{"formula": "La5InSn2", "sg": "I4/mcm", "xc": "r2SCAN", "distance to the convex hull [meV/atom]": 0.0, "E_coh [eV per atom]": 4.32, "total density of states (TDOS) at EF [per eV per atom]": 0.64, "bare electronic specific heat coefficient γ [mJ/(mol K²)]": 12.16, "theoretical density [g/cc]": 6.57, "formation energy with SOC [eV per atom]": -0.747}
{"formula": "CoNi5", "sg": "P2/m", "xc": "PBEsol+DMFT", "electronic heat capacity coefficient [mJ/(mol K²)]": 133.20}
{"formula": "Y4GaCTe", "sg": "Cmcm", "xc": "r2SCAN", "distance to the convex hull [meV/atom]": 100, "E_coh [eV per atom]": 4.97, "total density of states (TDOS) at EF [per eV per atom]": 0.56, "bare electronic specific heat coefficient γ [mJ/(mol K²)]": 9.17, "theoretical density [g/cc]": 5.37, "formation energy with SOC [eV per atom]": -0.792}
{"formula": "Ti2FeIr", "sg": "Fm-3m", "case": "(110) surface, 8.5 Å film", "xc": "PBEsol+DMFT", "electronic heat capacity coefficient [mJ/(mol K²)]": 6.072}
{"formula": "CaGaIrO6", "sg": "P-31c", "xc": "r2SCAN", "heat capacity at 50 K and constant volume [J/(mol K)]": 27.9, "heat capacity at 100 K and constant volume [J/(mol K)]": 72.0, "heat capacity at 200 K and constant volume [J/(mol K)]": 136.8, "heat capacity at 298 K and constant volume [J/(mol K)]": 171.9, "heat capacity at 600 K and constant volume [J/(mol K)]": 207.9, "heat capacity at 1000 K and constant volume [J/(mol K)]": 218.7}
{"formula": "Y3Pd2Ag", "sg": "Cmmm", "xc": "r2SCAN", "distance to the convex hull [meV/atom]": 30, "E_coh [eV per atom]": 4.60, "total density of states (TDOS) at EF [per eV per atom]": 0.67, "bare electronic specific heat coefficient γ [mJ/(mol K²)]": 9.48, "theoretical density [g/cc]": 7.33}
{"formula": "Dy6Zn23", "sg": "Fm-3m", "xc": "r2SCAN", "distance to the convex hull [meV/atom]": 18, "total density of states (TDOS) at EF [per eV per atom]": 0.31, "bare electronic specific heat coefficient γ [mJ/(mol K²)]": 21.5, "theoretical density [g/cc]": 8.37}
{"formula": "ordered Ba0.25Sr0.75Zn", "sg": "P4/mmm", "xc": "r2SCAN", "distance to the convex hull [meV/atom]": 43, "E_coh [eV per atom]": 1.82, "total density of states (TDOS) at EF [per eV per atom]": 0.64, "bare electronic specific heat coefficient γ [mJ/(mol K²)]": 3.00, "theoretical density [g/cc]": 4.51}
{"formula": "Mg2NiAg", "sg": "P4/mmm", "xc": "PBEsol+DMFT", "electronic heat capacity coefficient [mJ/(mol K²)]": 4.888}
{"formula": "KCO2N3", "sg": "P21/c", "xc": "r2SCAN", "heat capacity at 50 K and constant volume [J/(mol K)]": 39.2, "heat capacity at 100 K and constant volume [J/(mol K)]": 69.3, "heat capacity at 200 K and constant volume [J/(mol K)]": 94.5, "heat capacity at 298 K and constant volume [J/(mol K)]": 111.3, "heat capacity at 600 K and constant volume [J/(mol K)]": 142.1, "heat capacity at 1000 K and constant volume [J/(mol K)]": 158.9}
{"formula": "NiRhCu3", "sg": "Cc", "xc": "r2SCAN", "distance to the convex hull [meV/atom]": 47, "E_coh [eV per atom]": 4.31, "total density of states (TDOS) at EF [per eV per atom]": 0.72, "bare electronic specific heat coefficient γ [mJ/(mol K²)]": 8.50, "theoretical density [g/cc]": 9.90}
{"formula": "ZrV2WN2", "sg": "I-4m2", "xc": "PBEsol+DMFT", "electronic heat capacity coefficient [mJ/(mol K²)]": 9.288}